Simulation summary

| Crystal | Symmetry | Theory | G [GPa] | E [GPa] | Poisson's ratio ν | Density [g/cm³] | K [GPa] | Universal anisotropy index A^U |
|---|---|---|---|---|---|---|---|---|
| LaRh3P2 | C2/m | r2SCAN meta-GGA | 72.3 | 190 | 0.31 | 8.69 | 171 | 0.32 |